1. monoclinic GaZr$_{3}$N$_{5}$ in P2$_{1}$/c: r2SCAN meta-GGA cell volume (36 atoms) 478.8 Å³
2. tetragonal Cu$_{3}$Se$_{2}$ in P4mm: r2SCAN meta-GGA cell volume 83.84 Å³, number of atoms in the cell 5, volume per atom 16.77 Å³
3. tetragonal SiTa in I$\bar{4}$m2: r2SCAN meta-GGA cell volume (4 atoms) 66.85 Å³
4. tetragonal NbRu in P4/mmm: DFT (PBEsol) cell volume 30.87 Å³, number of formula units Z 1, volume per atom 15.43 Å³
5. monoclinic Cs$_{4}$CoNiP$_{4}$ in C2/m: r2SCAN+rVV10 cell volume (20 atoms) 582.6 Å³, volume per atom 29.13 Å³
6. trigonal Rh$_{2}$CuAl$_{3}$ in P3m1: r2SCAN meta-GGA cell volume 84.09 Å³, number of atoms in the cell 6
7. α-PbO2-type SnO2 in Pbcn: DFT (PBEsol) cell volume 143.2 Å³, number of formula units Z 4
8. orthorhombic HoVB$_{4}$ in Pbam: r2SCAN meta-GGA cell volume (Z = 4) 237.1 Å³